According to hybrid DFT (HSE06), rhombohedral Hg3ZnSTe3 (R3m, no. 160) has a cell volume V (hexagonal axes) of 747.4 Å³, a number of atoms in the cell of 24 and a volume per atom of 31.14 Å³.

According to r²SCAN+rVV10, trigonal WMoSe3S (P3m1, no. 156) has a cell volume V (12 atoms) of 239.8 Å³.

According to DFT (r2SCAN), orthorhombic TiNbSi4 (F222, no. 22) has a cell volume V (24 atoms) of 342.9 Å³.

At the GFN1-xTB (tight binding) level, tetragonal SnSi2Ge5 (P-42m, no. 111) shows a cell volume V of 195.4 Å³, a number of formula units Z of 1 and a volume per atom of 24.42 Å³.

According to DFT (r2SCAN), tetragonal PuCoBC (P4/nmm, no. 129) has a cell volume V (Z = 2) of 94.72 Å³.

According to DFT (r2SCAN), Pb2CuWO6 (C2/m) has a cell volume V of 255.6 Å³ and a number of atoms in the cell of 20.

According to WC, rhombohedral Ba2PtAl (R3m, no. 160) (remark: doubtful: it relaxed to a cell whose proportions differ from the given one's by over 8%) has a cell volume V (hexagonal axes, Z = 3) of 428.5 Å³.

At the r²SCANh level, orthorhombic AgHg2BS4 (Pmn2_1, no. 31) shows a cell volume V (Z = 2) of 331.7 Å³.

At the r²SCAN+U level, MgCdFe2Ti2(PO4)6 (R3) shows a cell volume V (hexagonal axes) of 1336 Å³, a number of formula units Z of 3 and a volume per atom of 12.37 Å³.

At the DFT (r2SCAN) level, orthorhombic MnIr (Pnma, no. 62) shows a cell volume V of 109.8 Å³ and a number of formula units Z of 4.

At the MACE-MPA-0 (machine-learned potential) level, rhombohedral Ba4PdO6 (R-3c, no. 167) shows a cell volume V (hexagonal axes, Z = 6) of 1197 Å³ and a volume per atom of 18.14 Å³.

According to DFT (r2SCAN), tetragonal La2Pd2Ag (P4/mbm, no. 127) has a cell volume V of 242.2 Å³, a number of atoms in the cell of 10 and a volume per atom of 24.22 Å³.

At the r²SCAN+SOC level, Cs4Rb4ZnHgBi4 (C2/m) shows a cell volume V of 1515 Å³ and a number of formula units Z of 2.

According to DFT (r2SCAN), orthorhombic ZrTiNi2InSb (Fdd2, no. 43) has a cell volume V of 870.1 Å³ and a number of formula units Z of 8.

According to DFT (r2SCAN), AuInAl (R-3m) has a cell volume V (hexagonal axes) of 372.4 Å³ and a number of formula units Z of 6.

According to mBEEF, tetragonal Zr2Pd2InP (I-42d, no. 122) has a cell volume V of 469.2 Å³, a number of atoms in the cell of 24 and a volume per atom of 19.55 Å³.

According to PET-OMat-S (machine-learned potential), orthorhombic NbAlCoNi (Pmmm, no. 47) has a cell volume V (4 atoms) of 53.55 Å³ and a volume per atom of 13.39 Å³.

At the BLYP level, Ga3AsSb2 (P3m1) shows a cell volume V of 181.4 Å³ and a number of formula units Z of 1.

According to PET-OMat-S (machine-learned potential), orthorhombic CoPt3Ni2 (Cmmm, no. 65) has a cell volume V (Z = 4) of 320.7 Å³.

At the DFT-PBEsol level, tetragonal ordered LaP0.2Sb0.8 (I4/mmm, no. 139) shows a cell volume V (20 atoms) of 644.2 Å³.

At the DFT (r2SCAN) level, hexagonal Ti4SnN2O (P-6m2, no. 187) shows a cell volume V (Z = 1) of 96.12 Å³.

At the DFT-PBEsol level, monoclinic Ti2Co2NiAl (P2/m, no. 10) shows a cell volume V of 74.51 Å³, a number of formula units Z of 1 and a volume per atom of 12.42 Å³.

At the PET-MAD-S 1.6 (machine-learned potential) level, monoclinic RbBr2 (C2/m, no. 12) shows a cell volume V of 483.6 Å³ and a number of atoms in the cell of 12.

At the DFT (r2SCAN) level, monoclinic SnGe3Se2Te2 (Cm, no. 8) shows a cell volume V of 434.0 Å³ and a number of atoms in the cell of 16.